Calculated properties

Crystal, Space group, Functional, Result, experiment
phosphoric acid, P2₁/c, r2SCAN+rVV10 shifted to the HSE06 gap, refractive index n for 589 nm light polarised at 42° to the c axis 1.51; index of refraction for b-polarized light (589 nm) 1.52; 589 nm refractive index along an indicatrix axis inclined at 47° to a 1.54, "refractive index = 1.504 (at 589 nm, middle principal value)"
C9H16N3O5P, P-1, r2SCAN+rVV10 shifted to the HSE06 gap, 589 nm refractive index along an indicatrix axis inclined at 35° to a 1.55; refractive index n for 589 nm light polarised at 30° to the c axis 1.75; index of refraction at 589 nm for light polarized almost perpendicular to the ac-plane 1.77, -
Ag1 I2 Rb1, Cmcm, r2SCAN+rVV10 shifted to the HSE06 gap, refractive index along the a axis at 589 nm 2.05; index of refraction for b-polarized light (589 nm) 2.04; c-axis refractive index at 589 nm 2.02, -
F7 Mn2 Rb2 Tl1, I4/mmm, r2SCAN+U shifted to the HSE06 gap, RI at 589 nm (polarization ⊥ c) 1.61; c-axis refractive index at 589 nm 1.60, -